Calculated properties

Sn3NbSe8 (P-3m1)
functional: rev-vdW-DF2
unit-cell volume: 301.6 Å³
number of formula units Z: 1
volume per atom: 25.13 Å³

MnLi2OS (P4/mmm)
functional: r2SCAN
volume of the conventional unit cell (Z = 1): 60.35 Å³
volume per atom: 12.07 Å³

CrBaSe3 (P6_3/mmc)
functional: PBE
cell volume: 251.8 Å³
number of atoms in the cell: 10
volume per atom: 25.18 Å³

Al3ScO6 (R3)
functional: PBEsol
volume of the conventional unit cell (hexagonal axes): 276.9 Å³
number of formula units Z: 3

Al3Cu6SrBa2 (C2/m)
functional: r2SCAN
volume of the unit cell: 536.2 Å³
number of atoms in the cell: 24

Cs2Zn2AsSb (P-6m2)
functional: GAM
conventional cell volume: 225.6 Å³
number of formula units Z: 1
volume per atom: 37.60 Å³

AlIrLu (P-62m)
functional: r2SCAN
unit cell volume (9 atoms): 164.1 Å³

FeW6P2 (P-4m2)
functional: r2SCAN
unit cell volume: 132.4 Å³
number of formula units Z: 1